Computed values

crystal & symmetry & functional & result \\
\hline
tetragonal Y-Co-Zn compound Y$_{5}$Co$_{2}$Zn & I4/mcm & r²SCAN & mean Bader atomic volume of yttrium 19.9 Å^3; mean Bader atomic volume of cobalt 27.7 Å^3; mean Bader atomic volume of zinc 37.6 Å^3 \\
triclinic C$_{22}$H$_{26}$Cd$_{2}$N$_{8}$O$_{18}$ & P$\bar{1}$ & r2SCAN+rVV10 & elastic constant C$_{11}$ 38.9 GPa; elastic constant C$_{12}$ 23.0 GPa; elastic constant C$_{13}$ 16.7 GPa; elastic constant C$_{22}$ 81.8 GPa; elastic constant C$_{23}$ 11.0 GPa; elastic constant C$_{33}$ 24.3 GPa \\